First-principles data

Within PET-MAD, in a cluster expansion on structures that the potential relaxed and DFT didn't, rhombohedral SbAsTeSe<sub>2</sub> (space group R3m) (pair: As Sb) (remark: not scaled to DFT) is found to have an E<sub>ord</sub> (MLIP-CE, scaled to DFT) of 9 meV atom⁻¹.